First-principles data

According to DFT-r2SCAN, La12Ga9Ge11 (Amm2) has a distance to the convex hull of 16 meV/atom, a cohesion energy of 4.47 eV per atom, a density of states at the Fermi energy of 0.37 per eV per atom, a bare electronic specific heat coefficient γ of 27.8 mJ/(mol K²) and a ρ<sub>calc</sub> of 6.64 g cm⁻³.
At the DFT-r2SCAN level, YMo6Se8 (R-3) shows a distance to the convex hull of 13 meV/atom, a cohesion energy of 4.71 eV per atom, a density of states at the Fermi energy of 0.50 per eV per atom, a bare electronic specific heat coefficient γ of 17.8 mJ/(mol K²) and a ρ<sub>calc</sub> of 6.97 g cm⁻³.
According to DFT-r2SCAN, GaTi<sub>2</sub>Zr (P2/m, No. 10) has a distance to the convex hull of 94 meV/atom, a cohesion energy of 4.78 eV per atom, a density of states at the Fermi energy of 0.84 per eV per atom, a bare electronic specific heat coefficient γ of 7.96 mJ/(mol K²) and a ρ<sub>calc</sub> of 5.92 g cm⁻³.
At the first-order quasi-harmonic phonons in HSE06 (with r2SCAN's k-mesh correction) level, rock-salt BaO shows an average linear thermal expansion coefficient at 300 K (HSE06) of 17.3 ppm/°C, a HSE06 average coefficient of linear thermal expansion between 300 and 1000 K of 17.8 ppm/°C, an average Grüneisen parameter at 300 K (HSE06) of 2.09, a thermal pressure coefficient γ<sub>V</sub> at 300 K calculated with HSE06 of 3.84 MPa/K, a Reuss bound on the bulk modulus at 300 K calculated with the HSE06 hybrid functional of 70.6 GPa and a constant-pressure heat capacity C<sub>p</sub> at 300 K (HSE06) of 48.6 J/(mol K). In the lab, it shows a linear thermal expansion coefficient of 17.8 10⁻⁶/K (B1, 293 to 1148 K), a Grüneisen parameter of 1.56, a bulk modulus of 66.2 GPa (halite, 298 K, isothermal, K' fixed at 5.7) and a heat capacity of 11.34 cal/(mol K) (298 K).
At the r2SCAN+U level, SrMo<sub>3</sub>B<sub>4</sub>O<sub>12</sub> (P1, No. 1) shows a heat capacity at 50 K and constant volume of 42 J/(mol K), a heat capacity at 100 K and constant volume of 126 J/(mol K), a heat capacity at 200 K and constant volume of 244 J/(mol K), a heat capacity at 298 K and constant volume of 316 J/(mol K), a heat capacity at 600 K and constant volume of 424 J/(mol K) and a heat capacity at 1000 K and constant volume of 466 J/(mol K).
At the r2SCAN, quasi-harmonic to first order, at constant pressure, with the electrons' part, if any level, V<sub>4</sub>NiCuO<sub>12</sub> (C2, No. 5) shows a r2SCAN-calculated heat capacity Cp at 300 K of 329 J/(mol K).
According to r2SCAN, harmonic, Hf<sub>6</sub>C (P-31m, No. 162) has an upper-to-lower edge frequency ratio of the lowest phonon band gap (r2SCAN, 1 if no gap) of 2.97, a r2SCAN-calculated energy of zero-point motion of 32.7 meV/atom and a r2SCAN vibrational entropy at 298 K of 254.1 J/(mol K).
At the DFT-r2SCAN level, CrV<sub>3</sub>Ti<sub>2</sub> (R-3m, No. 166) shows a distance to the convex hull of 83 meV/atom, a cohesion energy of 4.41 eV per atom, a density of states at the Fermi energy of 1.52 per eV per atom, a bare electronic specific heat coefficient γ of 21.48 mJ/(mol K²) and a ρ<sub>calc</sub> of 5.66 g cm⁻³.
According to PBEsol+DMFT, Pt<sub>2</sub>Nb (Immm, No. 71) has a linear specific heat coefficient γ of 3.981 mJ/(mol K²).
At the DFT-r2SCAN level, Mg3NbCo8 (P3m1) shows a distance to the convex hull of 15 meV/atom, a cohesion energy of 4.12 eV per atom, a density of states at the Fermi energy of 0.88 per eV per atom, a bare electronic specific heat coefficient γ of 24.8 mJ/(mol K²) and a ρ<sub>calc</sub> of 6.77 g cm⁻³.
At the DFT-r2SCAN level, GaRhLa<sub>3</sub> (C2/m, No. 12) shows a distance to the convex hull of 62 meV/atom, a cohesion energy of 4.60 eV per atom, a density of states at the Fermi energy of 0.75 per eV per atom, a bare electronic specific heat coefficient γ of 8.85 mJ/(mol K²) and a ρ<sub>calc</sub> of 6.91 g cm⁻³.
At the r2SCAN+rVV10 level, Cs3Cu2CdCl9 (P-3m1) shows a distance to the convex hull of 31 meV/atom, a cohesion energy of 3.16 eV per atom, a density of states at the Fermi energy of 0.05 per eV per atom, a bare electronic specific heat coefficient γ of 1.8 mJ/(mol K²) and a ρ<sub>calc</sub> of 4.23 g cm⁻³.
According to DFT-PBEsol, ordered MgTe<sub>0.5</sub>Se<sub>0.5</sub> (P-4m2, No. 115) has an average linear thermal expansion coefficient at 300 K of 4.725 ppm/°C, a Grüneisen γ(300 K) of 0.452, a molar heat capacity at constant pressure and 300 K of 46.62 J/(mol K) and a S_298.15 of 72.12 J/(mol K).
At the r2SCAN+rVV10 level, C<sub>4</sub>H<sub>16</sub>B<sub>2</sub>N<sub>2</sub> (P-1, No. 2) shows a heat capacity at 50 K and constant volume of 38 J/(mol K), a heat capacity at 100 K and constant volume of 72 J/(mol K), a heat capacity at 200 K and constant volume of 130 J/(mol K), a heat capacity at 298 K and constant volume of 182 J/(mol K), a heat capacity at 600 K and constant volume of 326 J/(mol K) and a heat capacity at 1000 K and constant volume of 434 J/(mol K).
According to DFT-r2SCAN, Sc<sub>2</sub>La<sub>2</sub>As<sub>2</sub>O (I4/mmm, No. 139) has a distance to the convex hull of 31 meV/atom, a cohesion energy of 5.44 eV per atom, a density of states at the Fermi energy of 0.69 per eV per atom, a bare electronic specific heat coefficient γ of 11.48 mJ/(mol K²) and a ρ<sub>calc</sub> of 5.97 g cm⁻³.
According to DFT-r2SCAN, SrPd3O4 (Pm-3n) has a phonon entropy at 50 K of 8.8 J/(mol K), a phonon entropy at 100 K of 40.8 J/(mol K), a phonon entropy at 200 K of 110.4 J/(mol K), a phonon entropy at 298 K of 169.6 J/(mol K), a phonon entropy at 600 K of 292.8 J/(mol K) and a phonon entropy at 1000 K of 391.2 J/(mol K).